DFT results

With r2SCAN+SOC, we obtain for Cd3Hg2S6Zn (P3m1, #156) a unit-cell volume (12 atoms) of 294.2 Å³.

Calculations on Br6CuMnRb2 (P4/mnc, #128) with r2SCAN+U+rVV10 yield a volume of the conventional unit cell of 575.6 Å³ and a number of formula units Z of 2.

With GGA-PBEsol, we obtain for La3As2Bi (P-3m1) a unit cell volume of 183.4 Å³, a number of atoms in the cell of 6 and a volume per atom of 30.56 Å³.

Calculations on antifluorite ORb2 (Fm-3m, #225) with HSE06+D3 yield a unit cell volume of 288.2 Å³, a number of atoms in the cell of 12 and a volume per atom of 24.02 Å³.

Calculations on GaIn2 (Fmmm, #69) with GGA-PBEsol yield a cell volume V of 276.1 Å³ and a number of atoms in the cell of 12.

Calculations on elpasolite Cs2EuF6K with r²SCAN yield a unit cell volume of 866.0 Å³, a number of formula units Z of 4 and a volume per atom of 21.65 Å³.

With HSE, we obtain for O2P (Pnma, #62) a unit cell volume (Z = 8) of 313.7 Å³.

With r²SCAN, we obtain for HfN5Ti4 (Immm, #71) a volume of the unit cell of 199.7 Å³ and a number of formula units Z of 2.

With r2SCAN+rVV10, we obtain for Sc3Rh2Ag (P4/mmm) a volume of the conventional unit cell (Z = 1) of 105.7 Å³.

Calculations on LiHg2TlS4 (I-42m) with optB88-vdW yield a cell volume of 412.3 Å³ and a number of atoms in the cell of 16.

Calculations on AgAlGa2Y (I-4m2, #119) with r²SCAN yield a unit cell volume (10 atoms) of 189.4 Å³.

Calculations on scheelite O4SrW with GGA-PBEsol yield a cell volume V (24 atoms) of 347.7 Å³ and a volume per atom of 14.49 Å³.

With SevenNet-0 (machine-learned potential), we obtain for Cd3Pb3SSe2Te3 (Cm, #8) a volume of the unit cell (Z = 2) of 685.5 Å³.

Calculations on Bi12SbO20 (I23) with r²SCAN yield a unit cell volume (Z = 2) of 1099 Å³.

Calculations on CoGaPt2 (I4/mmm, #139) with r²SCAN yield a unit-cell volume (8 atoms) of 111.6 Å³.

Calculations on Ag2F5Zn (Cmcm, #63) with SevenNet-0 (machine-learned potential) yield a unit cell volume (Z = 4) of 529.6 Å³ and a volume per atom of 16.55 Å³.